Computed values

formula  symmetry  experiment  method  result
RhUGeO  P4/nmm, No. 129  -  r2SCAN  energy above hull 22 meV/atom; cohesive energy 6.22 eV/atom; states at Fermi level 0.59 per eV per atom; unenhanced Sommerfeld coefficient 5.56 mJ/(mol K²); density 10.69 g/cm³; formation energy with spin-orbit coupling -1.807 eV/atom
InCu2Sr  R-3m, No. 166  -  r2SCAN  energy above hull 72 meV/atom; cohesive energy 3.21 eV/atom; states at Fermi level 0.49 per eV per atom; unenhanced Sommerfeld coefficient 4.64 mJ/(mol K²); density 5.91 g/cm³
AuPdLa4  P4/mcc, No. 124  -  r2SCAN  energy above hull 47 meV/atom; cohesive energy 4.44 eV/atom; states at Fermi level 0.65 per eV per atom; unenhanced Sommerfeld coefficient 9.24 mJ/(mol K²); density 7.85 g/cm³; formation energy with spin-orbit coupling -0.568 eV/atom
Sc3AsTe  P21/m  -  r2SCAN  energy above hull 66 meV/atom; cohesive energy 4.62 eV/atom; states at Fermi level 0.54 per eV per atom; unenhanced Sommerfeld coefficient 6.40 mJ/(mol K²); density 4.93 g/cm³; formation energy with spin-orbit coupling -1.168 eV/atom
C14 Ir2Mg  -  -  r2SCAN  energy above hull 16 meV/atom; cohesive energy 5.64 eV/atom; states at Fermi level 0.73 per eV per atom; unenhanced Sommerfeld coefficient 5.13 mJ/(mol K²); density 14 g/cm³; formation energy with spin-orbit coupling -0.328 eV/atom
GaRhBa  P4/nmm, No. 129  -  r²SCAN+rVV10  energy above hull 0.0 meV/atom; cohesive energy 4.33 eV/atom; states at Fermi level 0.18 per eV per atom; unenhanced Sommerfeld coefficient 1.26 mJ/(mol K²); density 6.52 g/cm³
TmCr2Si2  I4/mmm  -  r2SCAN  energy above hull 0.0 meV/atom; states at Fermi level 0.43 per eV per atom; unenhanced Sommerfeld coefficient 5.05 mJ/(mol K²); density 6.63 g/cm³; net moment without 4f moments 0.00 μB per formula unit
Zr5GeSb3  P63/mcm, No. 193  -  r2SCAN  energy above hull 0.0 meV/atom; cohesive energy 5.33 eV/atom; states at Fermi level 0.49 per eV per atom; unenhanced Sommerfeld coefficient 10.35 mJ/(mol K²); density 7.78 g/cm³; formation energy with spin-orbit coupling -0.893 eV/atom
SnAgP2Se6  C2, No. 5  -  r²SCAN+rVV10  energy above hull 18 meV/atom; cohesive energy 3.21 eV/atom; states at Fermi level 0.38 per eV per atom; unenhanced Sommerfeld coefficient 8.9 mJ/(mol K²); density 5.01 g/cm³; formation energy with spin-orbit coupling -0.210 eV/atom
IrY6Ge2  P-62m, No. 189  -  r2SCAN  energy above hull 62 meV/atom; cohesive energy 5.15 eV/atom; states at Fermi level 0.58 per eV per atom; unenhanced Sommerfeld coefficient 12.33 mJ/(mol K²); density 6.32 g/cm³; formation energy with spin-orbit coupling -0.754 eV/atom
Sc5GeBi4  I4/m, No. 87  -  r²SCAN+rVV10  energy above hull 60 meV/atom; cohesive energy 4.35 eV/atom; states at Fermi level 0.22 per eV per atom; unenhanced Sommerfeld coefficient 5.3 mJ/(mol K²); density 7.36 g/cm³; formation energy with spin-orbit coupling -0.814 eV/atom
Ga3Cu12Ge  P4/mmm, No. 123  -  r2SCAN  energy above hull 20 meV/atom; cohesive energy 3.76 eV/atom; states at Fermi level 0.29 per eV per atom; unenhanced Sommerfeld coefficient 11.0 mJ/(mol K²); density 8.89 g/cm³
La21Fe8C12Bi7  Fm-3m, No. 225  -  r2SCAN  energy above hull 0.0 meV/atom; cohesive energy 5.35 eV/atom; states at Fermi level 0.47 per eV per atom; unenhanced Sommerfeld coefficient 53.3 mJ/(mol K²); density 7.16 g/cm³; formation energy with spin-orbit coupling -0.606 eV/atom
Pd8P2S  C2/m  -  r2SCAN  energy above hull 97 meV/atom; cohesive energy 4.23 eV/atom; states at Fermi level 0.52 per eV per atom; unenhanced Sommerfeld coefficient 13.4 mJ/(mol K²); density 9.68 g/cm³
Rh5LaSb2  Immm, No. 71  -  r2SCAN  energy above hull 73 meV/atom; cohesive energy 5.07 eV/atom; states at Fermi level 0.65 per eV per atom; unenhanced Sommerfeld coefficient 12.32 mJ/(mol K²); density 9.98 g/cm³; formation energy with spin-orbit coupling -0.538 eV/atom
BaRu2O8  C2/m  -  r2SCAN  energy above hull 100 meV/atom; cohesive energy 4.66 eV/atom; states at Fermi level 0.57 per eV per atom; unenhanced Sommerfeld coefficient 14.9 mJ/(mol K²); density 4.31 g/cm³
CuZrLa2  Cmmm, No. 65  -  r2SCAN  energy above hull 84 meV/atom; cohesive energy 4.37 eV/atom; states at Fermi level 0.93 per eV per atom; unenhanced Sommerfeld coefficient 8.76 mJ/(mol K²); density 6.52 g/cm³
Am3SbO3  C2/m  -  r2SCAN  energy above hull 0.0 meV/atom; cohesive energy 5.19 eV/atom; states at Fermi level 0.65 per eV per atom; unenhanced Sommerfeld coefficient 10.71 mJ/(mol K²); density 10.55 g/cm³; formation energy with spin-orbit coupling -2.694 eV/atom
paramontroseite VO2  -  density 4 g/cm³ (paramontroseite, orthorhombic); VO2 (P21/c): cohesive energy 5.96 eV per atom (heats of formation)  r2SCAN  energy above hull 68 meV/atom; cohesive energy 6.02 eV/atom; states at Fermi level 0.41 per eV per atom; unenhanced Sommerfeld coefficient 2.91 mJ/(mol K²); density 4.35 g/cm³
Pu2C3-type Yb2C3  -  density 9.65 g/cm³ (Pu2C3 type, X-ray density; prepared at 70 kbar, 1300 C, X-ray diffraction)  r2SCAN  energy above hull 25 meV/atom; cohesive energy 5.70 eV/atom; states at Fermi level 0.52 per eV per atom; unenhanced Sommerfeld coefficient 6.10 mJ/(mol K²); density 9.36 g/cm³; formation energy with spin-orbit coupling -0.340 eV/atom
Ni3Co3W2  R32, No. 155  -  r2SCAN  energy above hull 153 meV/atom; cohesive energy 5.39 eV/atom; states at Fermi level 0.63 per eV per atom; unenhanced Sommerfeld coefficient 11.92 mJ/(mol K²); density 12.79 g/cm³; formation energy with spin-orbit coupling 0.127 eV/atom
V3CrS6  P6322, No. 182  -  r2SCAN  energy above hull 58 meV/atom; cohesive energy 4.65 eV/atom; states at Fermi level 0.08 per eV per atom; unenhanced Sommerfeld coefficient 1.8 mJ/(mol K²); density 4.05 g/cm³
ZnAuAg2Mg2Sc2  P-4m2, No. 115  -  r2SCAN  energy above hull 15 meV/atom; cohesive energy 3.18 eV/atom; states at Fermi level 0.55 per eV per atom; unenhanced Sommerfeld coefficient 10.40 mJ/(mol K²); density 6.96 g/cm³; formation energy with spin-orbit coupling -0.425 eV/atom
Zn6CuIr  Pmm2, No. 25  -  r2SCAN  energy above hull 38 meV/atom; cohesive energy 2.65 eV/atom; states at Fermi level 0.28 per eV per atom; unenhanced Sommerfeld coefficient 5.36 mJ/(mol K²); density 10.01 g/cm³; formation energy with spin-orbit coupling -0.162 eV/atom
AgNiY4  F-43m, No. 216  -  r2SCAN  energy above hull 0.0 meV/atom; cohesive energy 4.25 eV/atom; states at Fermi level 0.82 per eV per atom; unenhanced Sommerfeld coefficient 11.64 mJ/(mol K²); density 5.78 g/cm³
Ba2Ag3Sn  Fmmm  -  r2SCAN  energy above hull 48 meV/atom; cohesive energy 3.05 eV/atom; states at Fermi level 0.48 per eV per atom; unenhanced Sommerfeld coefficient 6.78 mJ/(mol K²); density 6.30 g/cm³; formation energy with spin-orbit coupling -0.390 eV/atom
Mn5Si3  I4mm  Mn5Si3 (hexagonal, P63/mcm): density 6.02 g/cm³ (theoretical density)  r2SCAN  energy above hull 139 meV/atom; cohesive energy 4.01 eV/atom; states at Fermi level 0.61 per eV per atom; unenhanced Sommerfeld coefficient 11.60 mJ/(mol K²); density 6.21 g/cm³
Sn2Au4MgLa  R-3m, No. 166  -  r2SCAN  energy above hull 44 meV/atom; cohesive energy 3.79 eV/atom; states at Fermi level 0.32 per eV per atom; unenhanced Sommerfeld coefficient 6.00 mJ/(mol K²); density 11.39 g/cm³; formation energy with spin-orbit coupling -0.557 eV/atom
BiCaO3  Pnma, No. 62  -  r2SCAN  energy above hull 132 meV/atom; cohesive energy 4.46 eV/atom; states at Fermi level 0.18 per eV per atom; unenhanced Sommerfeld coefficient 2.10 mJ/(mol K²); density 6.66 g/cm³; formation energy with spin-orbit coupling -1.800 eV/atom
ordered Mg0.5Zn0.5In  P4/mmm, No. 123  -  r2SCAN  energy above hull 88 meV/atom; cohesive energy 2.01 eV/atom; states at Fermi level 0.34 per eV per atom; unenhanced Sommerfeld coefficient 1.62 mJ/(mol K²); density 6.26 g/cm³
Zn17Lu2  R-3m, No. 166  -  r2SCAN  energy above hull 0.0 meV/atom; cohesive energy 2.01 eV/atom; states at Fermi level 0.21 per eV per atom; unenhanced Sommerfeld coefficient 9.5 mJ/(mol K²); density 8.43 g/cm³
Sn3Ni2Sc  I4/mmm, No. 139  -  r2SCAN  energy above hull 106 meV/atom; cohesive energy 4.15 eV/atom; states at Fermi level 0.49 per eV per atom; unenhanced Sommerfeld coefficient 6.90 mJ/(mol K²); density 7.21 g/cm³; formation energy with spin-orbit coupling -0.292 eV/atom